Calculated properties

BaAs2P (C2/m); r2SCAN+rVV10 (remark: without LO-TO splitting); top zone-centre optical mode: 427 cm-1